DFT results

Task: estimate the GGA-PBE result for SrAl₂ (Fd3̄m) (using the LaAl₂ cell parameters).
Answer: lowest Γ-point phonon frequency excluding acoustic modes (imaginary reported as negative) 137.4 cm⁻¹

Task: estimate the PET-OMat-S (machine-learned potential) result for Mn₆GaPdN₂ (Fm3̄m).
Answer: lowest Γ-point phonon frequency excluding acoustic modes (imaginary reported as negative) 78.92 cm⁻¹

Task: estimate the GGA-PBEsol result for Ti2TaRu3 (P4/mmm).
Answer: lowest Γ-point phonon frequency excluding acoustic modes (imaginary reported as negative) 94.68 cm⁻¹, phonon resistivity ρph perpendicular to c at T = 300 K 26.31 micro-ohm cm, phonon-limited electrical resistivity ρc at 300 K 33.78 micro-ohm cm, total EPC strength λ 0.537 and conduction-electron mean free path at 300 K 8.979 nm

Task: estimate the PET-MAD-S 1.6 (machine-learned potential) result for InGaS₃ (Cm) (remark: doubtful: it relaxed to a cell whose proportions differ from the given one's by over 8%).
Answer: lowest Γ-point phonon frequency excluding acoustic modes (imaginary reported as negative) 46.01 cm⁻¹

Task: estimate the PET-OMat-S (machine-learned potential) result for AgCuSn (F-43m).
Answer: lowest Γ-point phonon frequency excluding acoustic modes (imaginary reported as negative) 111.9 cm⁻¹

Task: estimate the PET-OMat-S (machine-learned potential) result for Ti₂NbC₂N (I4mm).
Answer: lowest Γ-point phonon frequency excluding acoustic modes (imaginary reported as negative) 191.8 cm⁻¹

Task: estimate the r²SCAN result for CdIn₂ (Fm3̄m).
Answer: lowest Γ-point phonon frequency excluding acoustic modes (imaginary reported as negative) 84.94 cm⁻¹

Task: estimate the GGA-PBEsol result for zinc blende AlP (uniaxial [111] strain of +2%).
Answer: lowest Γ-point phonon frequency excluding acoustic modes (imaginary reported as negative) 424.7 cm⁻¹, isotropic average of the lattice thermal conductivity tensor at 300 K 83.34 W/m·K, phonon thermal conductivity perpendicular to the c-axis at 300 K 84.78 W/m·K and orientation-averaged phonon thermal conductivity at 300 K for isotopically pure material 83.34 W/m·K
As measured, unstrained AlP (F-43m) has a thermal conductivity of 0.9 W/(cm K) (300 K). As measured, unstrained AlP (zincblende, F-43m) has a thermal conductivity of 0.9 W/(cm K).

Task: estimate the GGA-PBEsol result for hcp Cd (P63/mmc).
Answer: lowest Γ-point phonon frequency excluding acoustic modes (imaginary reported as negative) 36.98 cm⁻¹

Q: What does DFT-LDA give for YGa3 (Pm-3m)?
A: The lowest Γ-point phonon frequency excluding acoustic modes (imaginary reported as negative) is 100.3 cm⁻¹.

Task: estimate the GGA-PBE result for TlCaCl₃ (Pm3̄m).
Answer: lowest Γ-point phonon frequency excluding acoustic modes (imaginary reported as negative) -43.21 cm⁻¹

Q: What does GGA-PBEsol give for VMoCSi (P3m1)?
A: The lowest Γ-point phonon frequency excluding acoustic modes (imaginary reported as negative) is 210.1 cm⁻¹, the phonon resistivity ρph perpendicular to c at T = 300 K is 51.20 micro-ohm cm, the phonon-limited electrical resistivity ρc at 300 K is 56.03 micro-ohm cm, the total EPC strength λ is 0.601 and the conduction-electron mean free path at 300 K is 2.342 nm.

Task: estimate the GGA-PBEsol result for ordered CdS₀.₅Se₀.₅ (P3m1) (uniaxial [0001] strain of +0.5%).
Answer: lowest Γ-point phonon frequency excluding acoustic modes (imaginary reported as negative) 37.28 cm⁻¹

Q: What does GGA-PBEsol give for Ta₂WN₃ (P6̄m2)?
A: The lowest Γ-point phonon frequency excluding acoustic modes (imaginary reported as negative) is 118.2 cm⁻¹.

Q: What does MACE-MPA-0 (machine-learned potential) give for Ba₂SrPb₃O₉ (Pm)?
A: The lowest Γ-point phonon frequency excluding acoustic modes (imaginary reported as negative) is 20.20 cm⁻¹.

Q: What does GGA-PBEsol give for Tl (P6₃/mmc)?
A: The lowest Γ-point phonon frequency excluding acoustic modes (imaginary reported as negative) is 33.47 cm⁻¹.

Q: What does GGA-PBEsol give for delafossite CuGaO₂ (R3̄m) (under an applied pressure of 10 GPa)?
A: The lowest Γ-point phonon frequency excluding acoustic modes (imaginary reported as negative) is 126.8 cm⁻¹ and the phonon thermal conductivity perpendicular to the c-axis at 300 K is 31.88 W/m·K.

Task: estimate the r²SCAN result for ordered AlAs₀.₇₅Sb₀.₂₅ (Pmm2).
Answer: lowest Γ-point phonon frequency excluding acoustic modes (imaginary reported as negative) 72.58 cm⁻¹

Q: What does SevenNet-0 (machine-learned potential) give for TaVN₂ (Imm2)?
A: The lowest Γ-point phonon frequency excluding acoustic modes (imaginary reported as negative) is 148.3 cm⁻¹.

Q: What does GGA-PBEsol give for LuAlP₂ (P3m1) (using the ScAlP₂ cell parameters)?
A: The lowest Γ-point phonon frequency excluding acoustic modes (imaginary reported as negative) is 34.71 cm⁻¹.

Q: What does r²SCAN give for PtCoNiAl3 (P4mm)?
A: The lowest Γ-point phonon frequency excluding acoustic modes (imaginary reported as negative) is 83.78 cm⁻¹.

Task: estimate the DFT-LDA result for a two-dimensional structure of HfSSe (uniaxially strained by -0.8% along a shortest lattice vector).
Answer: lowest Γ-point phonon frequency excluding acoustic modes (imaginary reported as negative) 51.53 cm⁻¹

Task: estimate the GGA-PBEsol result for 6H-SiC (P6₃mc) (+0.8% biaxial strain parallel to (112̄0)).
Answer: lowest Γ-point phonon frequency excluding acoustic modes (imaginary reported as negative) 138.6 cm⁻¹, isotropic average of the lattice thermal conductivity tensor at 300 K 332.2 W/m·K, phonon thermal conductivity perpendicular to the c-axis at 300 K 379.3 W/m·K, c-axis κ_lat at 300 K 237.9 W/m·K and orientation-averaged phonon thermal conductivity at 300 K for isotopically pure material 371.6 W/m·K
Measurements on unstrained SiC (6H, P63mc) find a thermal conductivity of 4.9 W/(cm K) (298 K), a thermal conductivity of 490 W/(m K) (single crystal, in the basal plane, 300 K, high purity) and a thermal conductivity of 273 W/(m K) (single crystal, along c, 300 K, semi-insulating).

Q: What does GGA-PBEsol give for KO₃Br (R3m) (+2.4% biaxial strain parallel to (0001))?
A: The lowest Γ-point phonon frequency excluding acoustic modes (imaginary reported as negative) is 90.07 cm⁻¹.